DFT results

formula, space group, method, result
trigonal RbScZnCl₆, "P312, #149", GGA-PBEsol, cell volume (9 atoms) 258.5 Å³
monoclinic SbAs₃Se₆, "P2₁, #4", r2SCAN+rVV10, cell volume 542.6 Å³; number of atoms in the cell 20; volume per atom 27.13 Å³
CuAlCr2Te6, R3, GGA-PBEsol, "unit-cell volume (hexagonal axes, Z = 3) 708.7 Å³"
orthorhombic TiBr₂F, "Immm, #71", r2SCAN+U+rVV10, unit cell volume (Z = 2) 185.5 Å³
La3AlS6, Cmc21, HSE06 hybrid DFT, unit-cell volume 1042 Å³; number of formula units Z 4; volume per atom 26.05 Å³
BN, F-43m, PET-OMAD-S (machine-learned potential), conventional cell volume 46.83 Å³; number of atoms in the cell 8
trigonal Zn₂InAsSe₂, "P3m1, #156", r2SCAN+rVV10, unit cell volume (6 atoms) 146.9 Å³
tetragonal Mg₃Co₂H₁₂, "P4̄m2, #115", r2SCAN meta-GGA, unit cell volume 126.7 Å³; number of atoms in the cell 17